Computed values

According to r2SCAN, CuK2P2O7 [Pnma] has a b-axis hole effective mass of 15 m_0.

According to r2SCAN+U, MgGa2VO6 [P1] has a hole effective mass along a direction 24° from [1−11] of 4.2 m_0, a hole effective mass along a direction 10° from [011] of 7.4 m_0 and a hole effective mass along a direction 4° from [11−1] of 27 m_0.

At the r2SCAN level, potassium yttrium double sulfate [P-3] shows a hole eff. mass (ab plane) of 7.8 m_0 and a mh* (∥ c) of 18 m_0.

According to r2SCAN+rVV10, K2NaSmCl6 [P21/c] has a m* of holes at 14° from the normal to (001) of 6.2 m_0, a b-axis hole effective mass of 17 m_0 and a mh at 14° to [100] of 22 m_0.